Li<sub>2</sub>PbI<sub>4</sub> (space group Imma) | HSE06 hybrid DFT | volume of the unit cell 1009 Å³ | number of formula units Z 4 | volume per atom 36.03 Å³
Pd<sub>2</sub>IBrCl<sub>2</sub> (space group Pc) | r2SCAN+rVV10 | unit-cell volume 302.6 Å³ | number of atoms in the cell 12
Nb<sub>2</sub>Te (space group P4/nmm) | rVV10 | volume of the conventional unit cell (6 atoms) 134.7 Å³ | volume per atom 22.44 Å³
Al<sub>2</sub>NP (space group Pmc2<sub>1</sub>) | r2SCAN+D3(BJ)-ATM | volume of the unit cell (8 atoms) 117.0 Å³
zeta-Ta<sub>4</sub>C<sub>3</sub> (space group R-3m) | r2SCAN+rVV10 | volume of the conventional unit cell (hexagonal axes, 21 atoms) 256.3 Å³ | volume per atom 12.20 Å³
Mg<sub>6</sub>HgSn (space group P4/mmm) | DFT (PBE) | cell volume V (8 atoms) 177.1 Å³
NiSiSe (space group Pca2<sub>1</sub>) | DFT (PBEsol) | unit cell volume (Z = 4) 179.4 Å³
Y<sub>3</sub>PdZn<sub>2</sub> (space group P4/mmm) | DFT (PBEsol) | volume of the unit cell (Z = 1) 128.4 Å³ | volume per atom 21.41 Å³
KMg<sub>2</sub>Au<sub>3</sub> (space group Cmcm) | r2SCAN meta-GGA | volume of the conventional unit cell (24 atoms) 579.4 Å³
HfGeAs (space group P4/nmm) | DFT (PBEsol) | cell volume V 108.1 Å³ | number of formula units Z 2 | volume per atom 18.01 Å³
TiW2RuN2 (space group Imm2) | HISS | conventional cell volume 138.3 Å³ | number of formula units Z 2 | volume per atom 11.52 Å³
W (space group Im-3m) | DFT (PBE) | unit cell volume (2 atoms) 32.23 Å³ | volume per atom 16.11 Å³
cryolite-type Na<sub>3</sub>CuF<sub>6</sub> | r2SCAN+rVV10 | unit cell volume (Z = 2) 234.6 Å³
W<sub>2</sub>MoS<sub>6</sub> (space group Cm) | PET-OMAD-S+D3(BJ) (machine-learned potential) | conventional cell volume 294.6 Å³ | number of atoms in the cell 18
PbTi3O7 (space group P21/m) | HSE06 hybrid DFT | volume of the conventional unit cell 266.4 Å³ | number of atoms in the cell 22
vacancy-ordered double perovskite K<sub>2</sub>TiCl<sub>6</sub> | r2SCAN+rVV10 | conventional cell volume 908.3 Å³ | number of formula units Z 4
chalcopyrite-type ZnGeP<sub>2</sub> | DFT (PBE) | volume of the conventional unit cell 333.1 Å³ | number of atoms in the cell 16
ZrTi5Ga2O2 (space group Amm2) | HISS | unit cell volume 274.7 Å³ | number of atoms in the cell 20
Zn<sub>4</sub>SeTe<sub>3</sub> (space group Pmm2) | r2SCAN meta-GGA | conventional cell volume 216.3 Å³ | number of formula units Z 1
CuCoInO<sub>4</sub> (space group Amm2) | r2SCAN+U | conventional cell volume (28 atoms) 322.6 Å³ | volume per atom 11.52 Å³
Ni<sub>3</sub>AsTe<sub>2</sub> (space group P6<sub>3</sub>/mmc) | r2SCAN meta-GGA | cell volume V (12 atoms) 224.6 Å³
Bi<sub>2</sub>GeO<sub>5</sub> (space group Cmc2<sub>1</sub>) | DFT (PBEsol) | volume of the conventional unit cell (Z = 4) 461.7 Å³
GdBiO<sub>3</sub> (space group P6<sub>3</sub>cm) | r2SCAN meta-GGA | unit cell volume (30 atoms) 490.8 Å³ | volume per atom 16.36 Å³
AsAl<sub>2</sub>BN<sub>4</sub> (space group Pm) | DFT (PBE) | unit cell volume 78.14 Å³ | number of formula units Z 1